First-principles data

Within PBEsol0, orthorhombic BaAl₂S₂Se₂ (Cccm) is found to have a calculated smallest direct gap of 5.024 eV.
Within r2SCAN+rVV10 with HSE06 band edges, R-3m B₆P(10-11) with a Fm-3m Cu(110) overlayer (remark: this method failed a lab check: a barrier's change between two metals on one substrate) is found to have an n-type Schottky barrier height of 1.65 eV and a p-type Schottky barrier height of 1.55 eV.
Within r²SCAN, BaY2O4 (Fd-3m) is found to have a cell length a of 9.956 Å, a mass per unit volume of 5.103 g/cc, a nearest-neighbor distance averaged over all atoms of 2.332 Å and an avg. distance from Ba to its 4 NNs of 2.511 Å.
Within r2SCAN+rVV10, Pm-3m HfRu(100) grown on P2₁/c MoO₂(100) is found to have an ideal work of separation of 3.33 J/m2, a shortest nearest-neighbour distance across the interface of 1.99 Å and a Φ(HfRu) − Φ(MoO₂) of 0.02 eV.
FrGaGe (P-6m2) was studied in r²SCAN, where its electronic density of states N(E_F) with SO coupling equals 0.02 per eV per atom.
AgGaSiSe4 (I-4) was studied in GGA-PBEsol, where its elastic stiffness constant C13 equals 32.24 GPa, its elastic stiffness constant C33 equals 57.79 GPa, its elastic stiffness constant C44 equals 29.93 GPa, its ν_VRH equals 0.265, its polycrystalline longitudinal sound velocity equals 3.561 km/s and its S-wave velocity of the polycrystalline material equals 2.015 km/s.
Within r²SCAN, a monoclinic CoSF(0 0 1) slab (P2/m) (F-terminated, with Co beneath, from the bulk band edges) is found to have a surface ionisation energy of 6.3 eV.
V_C⁰ (site 1 of 3) in triclinic GeSi₂C₂Sn (P1) (24-atom supercell) was studied in r²SCAN, where its calculated E_gap (HOMO-LUMO) equals 0.030 eV.
Within HSEsol, rhombohedral RbK₄CuSb₂ (R-3m) is found to have a calculated smallest direct gap of 1.583 eV.
tetragonal Mg₂FeRh₃ (P4/mmm) was studied in r²SCAN, where its unscreened plasma frequency equals 5.15 eV, its root-mean-square Fermi velocity equals 7.05 ×10⁵ m/s, its product of resistivity and mean free path equals 13.2 ×10⁻¹⁶ Ω m², its minimum plasma frequency equals 2.85 eV, its plasma frequency along the direction where it is highest equals 5.97 eV and its ρλ product along the best axis equals 9.87 ×10⁻¹⁶ Ω m².
Within HSE, In4Sn2TeS (I-4) (on the lattice of Ga4Sn2TeS) is found to have a calculated smallest direct gap of 1.063 eV.
orthorhombic (NH₄)₂VOF₄ (Pna2₁) was studied in r2SCAN+U+rVV10 and HSE06 (remark: signs depend on the cell's orientation), where its piezoelectric coefficient d15 equals 6.8 pC/N, its piezoelectric coefficient d24 equals 9.7 pC/N, its piezoelectric coefficient d31 equals -0.2 pC/N, its piezoelectric coefficient d32 equals -0.5 pC/N and its piezoelectric coefficient d33 equals 4.6 pC/N.
Within GGA-PBEsol, Fe5Ni4 (I4/mmm) is found to have an electron-phonon resistivity at 300 K of 3 μΩ·cm.
Within r²SCAN, EuHfS3 (Pnma) is found to have an avg. on-site spring constant k of Eu of 75 N/m, an avg. on-site spring constant k of Hf of 161 N/m and an avg. on-site spring constant k of S of 114 N/m.
Within HSE, tetragonal SrMn₂Bi₂ (I4/mmm) (pressure: 0.5 GPa) is found to have a calculated bandgap energy of 0.5 eV.
Within r2SCAN+U, rhombohedral Ba₂Co₂PaO₆ (R-3m) is found to have a maximum sphere-projected spin moment of 2.15 μB.
Within r2SCAN+rVV10, Pm-3m ThTe(110) on Fddd InOF(100) (remark: this method failed a lab check: work of separation) is found to have an ideal work of separation of 2.74 J/m2.
Within r²SCAN, tetragonal MgHgC₄N₄S₄ (I-4) is found to have a cell length a of 11.35 Å, a mass per unit volume of 2.663 g/cc and a nearest-neighbor distance averaged over all atoms of 1.465 Å.
hcp hafnium (P6₃/mmc) was studied in Ziman's formula (on r2SCAN's electron-phonon coupling, with PBEsol's spin-orbit correction), where its temperature coefficient of the phonon-limited resistivity at room temperature (r2SCAN, with any spin-orbit correction) equals 0.346 % per K.
Within r2SCAN+U, Ca2FeWO6 (P1) is found to have a calculated min. direct gap of 1.75 eV and a calculated SOC-corrected band gap of 1.67 eV.
Within GGA-PBEsol, Cd3HgSn4S4 (Cm) (+2% uniaxial strain along [001]) is found to have a lowest optical phonon frequency at Γ (imaginary shown as negative) of 24.39 cm-1.
When Ca3Ti2O7 (Cmc21) is measured, the density is 3.75 g/cm³ (annealed at 1200 C). Within r²SCAN, Ca3Ti2O7 (Cmc21) is found to have a G-modulus of 78.5 GPa, a Young's modulus (Y) of 202 GPa, a ν of 0.28, a mass per unit volume of 3.81 g/cc, a B of 155 GPa and an elastic anisotropy index Aᵁ of 0.16.
Within r2SCAN+rVV10, monoclinic AsP₃ (Cm) is found to have an occupation n_4s per As atom of 1.8, a band center ε_4s − E_VBM of occupied As states of -11.10 eV, an occupation n_4p per As atom of 3.1, a band center ε_4p − E_VBM of occupied As states of -4.54 eV, an occupation n_3p per P atom of 3.3 and a band center ε_3p − E_VBM of occupied P states of -4.59 eV.
La4Pt3Zn (Pmm2) was studied in r²SCAN, where its bulk modulus B equals 74 GPa.
Experimentally, B4C (R-3m) has a linear thermal expansion coefficient of 4.5 10⁻⁶/K (average). Within r²SCAN, monoclinic boron carbide (Cm) is found to have an average linear thermal expansivity at room temperature of 2.3 ppm/°C, a mean CLTE, 300 K to 1000 K of 4.8 ppm/°C, a coefficient of thermal expansion at room temperature in the full quasiharmonic approximation of 2.3 ppm/°C, a Gruneisen constant at room temperature of 0.69, a (∂P/∂T)_V at room temperature of 1.6 MPa/K and a volumetric expansion from zero-point vibrations relative to the static lattice of 1.20 % of volume.
Within r2SCAN+rVV10, C6H6NBr (P21/m) is found to have an EFG tensor eigenvalue V_zz for N of -9.43 ×10²¹ V/m², an EFG asymmetry parameter η at the N site of 0.17, a magnitude of the N quadrupole coupling constant of 4.66 MHz, a highest N NQR frequency of 3.70 MHz, an EFG tensor eigenvalue V_zz for Br of 70.1 ×10²¹ V/m² and an EFG asymmetry parameter η at the Br site of 0.09.
CuGaCr4Se8 (F-43m) (at 300 K) was studied in r²SCAN, where its frequency at which the normalised accumulated lattice thermal conductivity reaches 50% equals 48 cm-1 and its frequency at which the normalised accumulated lattice thermal conductivity reaches 90% equals 108 cm-1.
ZrCoAl (P-62m) was studied in r²SCAN, where its Fermi-level density of states equals 0.58 per eV per atom.
Within r²SCAN, monoclinic CsZnH₃ (P2₁/c) is found to have an electron effective mass along the b axis of 0.30 m0, a m_e* at 6° from c of 0.77 m0 and a CB effective mass m_e* at 6° from the a* direction of 15 m0.
hexagonal Ba₃AlN₃ (P6₃/m) was studied in r²SCAN, where its mass per unit volume equals 4.92 g/cc, its signed distance to the hull of all other phases (positive above) equals 79 meV/atom and its cohesive energy per atom equals 4.31 eV per atom.
monoclinic LiEu₂Si₃ (C2/m) was studied in r²SCAN, where its unscreened plasma frequency equals 1.59 eV, its root-mean-square Fermi velocity equals 1.98 ×10⁵ m/s, its product of resistivity and mean free path equals 43.1 ×10⁻¹⁶ Ω m², its minimum plasma frequency equals 1.16 eV, its plasma frequency along the direction where it is highest equals 1.97 eV and its ρλ product along the best axis equals 28.7 ×10⁻¹⁶ Ω m².
monoclinic Ca₂GaN (P2₁/m) was studied in r²SCAN, where its imaginary part of the interband dielectric function at 3 eV equals 6.0 and its imaginary part of the interband dielectric function at 5 eV equals 6.7.